| compound | space group | system | theory | median free path of the heat carriers [nm] | thermal-conductivity-weighted median phonon group velocity [km/s] | median lifetime of heat-carrying phonons [ps] |
|---|---|---|---|---|---|---|
| AgCd2GaSe4 | I-42m | at 300 K | r2SCAN+rVV10 | 51 | 1.7 | 33 |
| CsYbCoS3 | No. 63 | at 300 kelvin | r2SCAN+rVV10 | 17 | 1.5 | 12 |